First-principles data

With DFT-r2SCAN, we obtain for RuNb<sub>2</sub>Ta<sub>3</sub> in Imma a DOS at E<sub>F</sub> with SOC of 0.77 per eV per atom and a binding energy per atom relative to free atoms (SOC included) of 7.11 eV atom⁻¹. Calculations on ordered Zr<sub>0.25</sub>Ti<sub>0.75</sub>Sb<sub>0.5</sub>P<sub>0.5</sub> in P3m1 with DFT-r2SCAN yield a DOS at E<sub>F</sub> with SOC of 0.32 per eV per atom. Calculations on Au<sub>2</sub>Pd<sub>8</sub>As in P4/mmm with DFT-r2SCAN yield a DOS at E<sub>F</sub> with SOC of 0.67 per eV per atom. Calculations on Zn<sub>3</sub>PtSc in P2<sub>1</sub>/m with DFT-r2SCAN yield a DOS at E<sub>F</sub> with SOC of 0.23 per eV per atom and a binding energy per atom relative to free atoms (SOC included) of 3.31 eV atom⁻¹.